We ran r2SCAN+rVV10 on La2S3 [C2/m] and found that its electron DOS effective mass is 1.4 m_0, its electron effective density of states (Nc) at 300 K is 4.1e+19 per cm³, its gap to the next-higher conduction band is 0.35 eV, its m_h is 2.2 m_0, its valence-band density-of-states effective mass is 3.0 m_0 and its 300 K effective density of valence-band states N_V is 1.3e+20 per cm³.
We ran r²SCAN on monoclinic ThCe2Ca3N6 [C2/m, monoclinic] and found that its electron DOS effective mass is 15 m_0, its electron effective density of states (Nc) at 300 K is 1.4e+21 per cm³, its gap to the next-higher conduction band is 0.01 eV, its m_h is 3.4 m_0, its valence-band density-of-states effective mass is 5.2 m_0 and its 300 K effective density of valence-band states N_V is 3e+20 per cm³.